DFT results

Ziman's formula (on r2SCAN's electron-phonon coupling, with PBEsol's spin-orbit correction) predicts that SnAl$_{12}$Mg$_{16}$ [No. 217] has a relative increase in electron-phonon resistivity with temperature at 300 K in r²SCAN (spin-orbit correction included, if any) of 0.370 % per K.
Ziman's formula (on r2SCAN's electron-phonon coupling, with PBEsol's spin-orbit correction) gives LaTh2H6 [I4/mmm] (spin-orbit: if heavy) a relative increase in electron-phonon resistivity with temperature at 300 K in r²SCAN (spin-orbit correction included, if any) of 0.411 % per K.